Simulation summary

Compound & Space group & System & Method & Remark & Result \\
\hline
Co$_2$As & P$\bar{6}$2m, No. 189 & - & DFT (r2SCAN) & - & interband contribution to ε$_2$ at 3 eV 15; interband contribution to ε$_2$ at 5 eV 7.8 \\
Y$_3$BiRu$_4$O$_{14}$ & R$\bar{3}$m, No. 166 & - & DFT (r2SCAN) & - & average Bader volume per Y atom 12.1 Å³; average Bader volume per Bi atom 16.1 Å³; average Bader volume per Ru atom 11.1 Å³; average Bader volume per O atom 12.0 Å³ \\
AgIn$_2$SbTe$_2$ & Cmc2$_1$, No. 36 & antimony vacancy, in the growth that favours it most & r2SCAN+rVV10 with HSE06 band edges & - & energy of defect formation with the Fermi level at the gap centre 0.76 eV \\
Rb2In2(Te4O10)(TeO3)2 & P-1 & on the r2SCAN structure & evGW0 & - & computed band gap 5.4 eV \\
NbRuPdPt & Pmmm, No. 47 & - & DFT (r2SCAN) & - & N(E$_F$) including spin-orbit coupling 0.74 per eV per atom \\
ScVO$_4$ & Cmcm, No. 63 & temperature: 300, grain: 20 & hybrid DFT (HSE06) & - & maximum directional lattice thermal conductivity κ$_{lat}$ at room temperature (BTE with HSE06 force constants) 12.83 W/m-K; HSE06-BTE average κ$_{lat}$ at room temperature with no isotope scattering 10.29 W/m-K; 4ph share of the total scattering rate of heat-carrying phonons at room temperature (HSE06 phonon BTE) 7.0 %; phonon mean free path at 50% cumulative lattice thermal conductivity at room temperature (BTE, HSE06) 32.5 nm; κ$_L$ along a at room temperature (HSE06, BTE) 12.83 W/m-K; HSE06 phonon thermal conductivity in the b direction at room temperature from Boltzmann transport theory 7.71 W/m-K \\
Zn3InAlSe6 & R3 & - & r2SCAN+rVV10 & - & electron effective mass m* 0.19 m_e \\
Zn$_3$Se$_2$S & Cc, No. 9 & hole carriers & HSE06 + spin-orbit coupling & - & max. power factor/τ (T = 300 K) 8.4 ×10¹⁰ W/(m K² s); max. power factor/τ (T = 600 K) 29 ×10¹⁰ W/(m K² s); max. power factor/τ (T = 900 K) 52 ×10¹⁰ W/(m K² s) \\
Ba8AgAu2 & C2/m & - & DFT (r2SCAN) & - & N(E$_F$) including spin-orbit coupling 1.01 per eV per atom \\
(C$_{10}$H$_{10}$N$_2$)(C$_4$O$_4$) & P$\bar{1}$, No. 2 & - & r2SCAN+rVV10 & - & computed band gap 2.1 eV \\
C$_8$H$_{14}$CoO$_{12}$ & P$\bar{1}$, No. 2 & - & r2SCAN+U+rVV10 & - & saturation magnetization 0.12 T \\
ordered Hf$_{0.5}$Zr$_{0.5}$O$_2$ & Pc, No. 7 & oxygen–zirconium divacancy, an ordered alloy & DFT (r2SCAN) & the host may rearrange around v_O–v_Zr(0) & metastable (0/-1) acceptor level above the valence band 0.66 eV \\